First-principles data

tetragonal Fe1 Pt2 (I4_1/amd, #141) by r2SCAN meta-GGA → cell volume (Z = 8) 346.6 Å³
orthorhombic Ba2SiO4 (Pnma) by PBE0 → cell volume (28 atoms) 447.7 Å³
orthorhombic Pb4 S2 Se1 Te1 (Pmmm, #47) by DFT-LDA → cell volume 217.3 Å³, number of atoms in the cell 8
Zr4InGa (P4/mcc) by r2SCAN meta-GGA → cell volume 260.2 Å³, number of formula units Z 2
orthorhombic C2 Nb1 Ta1 (Pmmn, #59) by DFT (PBEsol) → cell volume 87.90 Å³, number of formula units Z 2
CoNiSi4 (Fd-3m) by SevenNet-0 (machine-learned potential) → cell volume (96 atoms) 1258 Å³
tetragonal Cd2 Cu9 Ge1 (P4/mmm, #123) by HISS → cell volume 162.5 Å³, number of atoms in the cell 12, volume per atom 13.54 Å³
tetragonal Br1 N1 Ni2 (P-4m2, #115) by DFT (PBEsol) → cell volume 58.13 Å³, number of formula units Z 1, volume per atom 14.53 Å³